crystal  symmetry  theory  result
NaInO  P4222  DFT (PBE)  unit cell volume (12 atoms) 267.1 Å³
AlCoPt  I4mm  DFT (PBEsol)  unit cell volume (6 atoms) 76.49 Å³
SbAlO3  R3m  AM05  unit cell volume (hexagonal axes, Z = 3) 167.5 Å³; volume per atom 11.17 Å³
cubic HgTe  -  PET-MAD-S 1.6+D3(BJ) (machine-learned potential)  unit cell volume (8 atoms) 279.2 Å³
CuAu-ordered AlGaN2  -  hybrid DFT (HSE06)  unit cell volume 43.52 Å³; number of formula units Z 1
TiZrZn2O6  C2/m  DFT (PBE)  unit cell volume 256.7 Å³; number of formula units Z 2; volume per atom 12.83 Å³
tetragonal NbYO4  I41/a  SevenNet-l3i5 (machine-learned potential)  unit cell volume 308.6 Å³; number of atoms in the cell 24
CuInCs2O2  C2/m  DFT (PBEsol)  unit cell volume 363.2 Å³; number of formula units Z 2; volume per atom 30.27 Å³
L21 AlZrNi2  -  DFT-LDA  unit cell volume (16 atoms) 215.8 Å³
Bi7CoSc  P3m1  r2SCAN+rVV10  unit cell volume 2182 Å³; number of formula units Z 8
BiTa7  Pm-3  DFT (r2SCAN)  unit cell volume 150.6 Å³; number of atoms in the cell 8
BiYLi2  Fm-3m  DFT (r2SCAN)  unit cell volume (Z = 4) 343.2 Å³
Pd9Se  P4/nmm  r2SCAN+rVV10  unit cell volume 317.2 Å³; number of formula units Z 2; volume per atom 15.86 Å³
Mo2ZnCdO8  P2  PET-MAD-S 1.6 (machine-learned potential)  unit cell volume 140.4 Å³; number of formula units Z 1
W2Ta  P21/m  PET-OMAD-S (machine-learned potential)  unit cell volume (Z = 2) 97.65 Å³; volume per atom 16.27 Å³
La2Y2PSbBi2  P2/m  PET-OMAD-S (machine-learned potential)  unit cell volume 243.1 Å³; number of formula units Z 1; volume per atom 30.39 Å³
21R-SiC  R3m  SevenNet-l3i5 (machine-learned potential)  unit cell volume (hexagonal axes) 440.8 Å³; number of formula units Z 21
GeS2  P3121  hybrid DFT (HSE06)  unit cell volume 212.3 Å³; number of atoms in the cell 9; volume per atom 23.59 Å³
Sc2CO5  Imm2  PBE+D3(BJ)  unit cell volume 185.5 Å³; number of formula units Z 2
C8H8O2Te2  P-1  rVV10  unit cell volume (Z = 1) 229.9 Å³
Al2GaIn  Pm  DFT (r2SCAN)  unit cell volume 153.7 Å³; number of formula units Z 2
Ge2VO6  P42/mnm  r2SCAN+U  unit cell volume 170.6 Å³; number of formula units Z 2
SnMgGe2N4  Cm  DFT (r2SCAN)  unit cell volume (16 atoms) 215.0 Å³; volume per atom 13.44 Å³
Tl2CuPSe2  I-4m2  r2SCAN+D3(BJ)-ATM  unit cell volume 312.7 Å³; number of formula units Z 2; volume per atom 26.06 Å³